Computed values

| crystal | space group | method | volume-specific absorption cross-section σ_abs/V of a small sphere in H₂O (400–700 nm) [μm²/μm³] | volume-specific absorption cross-section σ_abs/V of a small sphere in H₂O (700–1350 nm) [μm²/μm³] |
|---|---|---|---|---|
| SrLaI4 | C2/c | r2SCAN+rVV10 | 4.7 | 5.5 |
| Y2MnAgC | No. 123 | r²SCAN | 20 | 9.0 |
| Ta6S | No. 2 | r²SCAN | 11 | 3.7 |
| InSnSb | No. 160 | r2SCAN+rVV10 | 9.0 | 2.4 |
| LaMg3Pd2 | No. 12 | r²SCAN | 29 | 4.0 |
| MnCuZn2 | No. 225 | r²SCAN | 26 | 4.8 |
| NaAmS2 | R-3m | r²SCAN | 8.6 | 3.6 |
| MgAu5Ga | No. 123 | r²SCAN | 22 | 2.0 |
| Y4AuS2 | No. 63 | r²SCAN | 27 | 7.9 |
| Ta2CrB2 | P4/mbm | r²SCAN | 11 | 3.7 |
| La2Pt6SiB | No. 107 | r²SCAN | 14 | 3.8 |
| Ti5Ru4In | No. 123 | r²SCAN | 7.8 | 3.3 |